DFT results

## boron nitride (BN) (No. 187)
r2SCAN and r2SCAN+rVV10 results
static k value: 5.3
observed: BN (phase not stated): static permittivity 4 (ceramic, at 1 MHz)

## Ag3NbTe2S2 (Cmm2)
r2SCAN and r2SCAN+rVV10 results
static k value: 6.5